Simulation summary

Cu2S3SeSiZn in Cm, neutral missing Cu atom (v_{Cu}) | DFT-r2SCAN | vacancy-induced Δμ_tot: 0.00 μ_B
Ca4N4Si in P-1, neutral missing N atom (v_{N}) | DFT-r2SCAN | vacancy-induced Δμ_tot: 1 μ_B
AlFe2Pt3 in P4/mmm, neutral missing Al atom (v_{Al}) | DFT-r2SCAN | vacancy-induced Δμ_tot: 0.00 μ_B